Computed values

PBEsol+DMFT gives the (11-20) surface plane of titanium rhodium carbide (Ti2RhC) [R-3m, rhombohedral] (film thickness 4.4 Å) a Sommerfeld coefficient γ of 12.460 mJ/(mol K²).
PBEsol+DMFT predicts that Ba2CuO3 [Immm] (+1.5% biaxial strain in the (001) plane) has a Sommerfeld coefficient γ of 1.932 mJ/(mol K²).
PBEsol+DMFT predicts that MoTaAsSb [Imm2, orthorhombic] has a Sommerfeld coefficient γ of 3.944 mJ/(mol K²).
PBEsol+DMFT gives TaCo2Al5 intermetallic [I4/mmm, tetragonal] a Sommerfeld coefficient γ of 3.312 mJ/(mol K²).
PBEsol+DMFT gives NbSn2S2Se4 [P3m1] a Sommerfeld coefficient γ of 12.429 mJ/(mol K²).
PBEsol+DMFT predicts that WPd2Ag intermetallic [P4/mmm, tetragonal] has a Sommerfeld coefficient γ of 4.608 mJ/(mol K²).
PBEsol+DMFT gives TiTaSi2P2 [P4mm, tetragonal] a Sommerfeld coefficient γ of 3.642 mJ/(mol K²).
PBEsol+DMFT predicts that Mn2Fe3Pd intermetallic [C2/m, monoclinic] has a Sommerfeld coefficient γ of 70.80 mJ/(mol K²).
PBEsol+DMFT gives vanadium nitride (V4N) [Pm-3m, cubic] a Sommerfeld coefficient γ of 20.395 mJ/(mol K²).
PBEsol+DMFT predicts that Ir4NiSi2 [R-3m] (+1.5% biaxial strain in the (0001) plane) has a Sommerfeld coefficient γ of 11.158 mJ/(mol K²).
PBEsol+DMFT predicts that ZrScFe7 intermetallic [Cm, monoclinic] has a Sommerfeld coefficient γ of 151.29 mJ/(mol K²).
PBEsol+DMFT gives Sr2AgCuO4 [P4/mmm] a Sommerfeld coefficient γ of 0.648 mJ/(mol K²).
PBEsol+DMFT predicts that ScTi2Fe3 intermetallic [P4/mmm, tetragonal] has a Sommerfeld coefficient γ of 15.552 mJ/(mol K²).
PBEsol+DMFT predicts that the (001) surface plane of Ni2Cu intermetallic [C2/c, monoclinic] (film thickness 8.1 Å) has a Sommerfeld coefficient γ of 55.92 mJ/(mol K²).
PBEsol+DMFT predicts that MoMnCoGa intermetallic [F-43m, cubic] has a Sommerfeld coefficient γ of 23.636 mJ/(mol K²).
PBEsol+DMFT gives the (001) surface of Co6Cu [C2/m] (7.3 Å film) a Sommerfeld coefficient γ of 177.80 mJ/(mol K²).
PBEsol+DMFT gives PdPtNi6 intermetallic [P-3m1, trigonal] (superlattice, 2/2 stacking) a Sommerfeld coefficient γ of 144.32 mJ/(mol K²).
PBEsol+DMFT predicts that CrIrCo2 intermetallic [Cmcm, orthorhombic] has a Sommerfeld coefficient γ of 17.492 mJ/(mol K²).
PBEsol+DMFT predicts that the (110) Nb2TiCN2 surface [I4/mmm, tetragonal] (film thickness 4.3 Å) has a Sommerfeld coefficient γ of 9.558 mJ/(mol K²).
PBEsol+DMFT predicts that TiTa2Ru intermetallic [F-43m, cubic] (under 9 GPa) has a Sommerfeld coefficient γ of 10.000 mJ/(mol K²).
PBEsol+DMFT gives vanadium tantalum germanide (VTaGe) [I4/mmm, tetragonal] a Sommerfeld coefficient γ of 10.782 mJ/(mol K²).
PBEsol+DMFT gives lutetium ruthenium gallium boride (LuRu2Ga2B) [P4/mmm, tetragonal] a Sommerfeld coefficient γ of 4.068 mJ/(mol K²).
PBEsol+DMFT gives tantalum ruthenium nitride (Ta2RuN) [P-6m2, hexagonal] a Sommerfeld coefficient γ of 10.484 mJ/(mol K²).
PBEsol+DMFT gives Fe2PtAl3 intermetallic [P4/mmm, tetragonal] ([100] axis strained by +2%, remaining dimensions unchanged) a Sommerfeld coefficient γ of 23.688 mJ/(mol K²).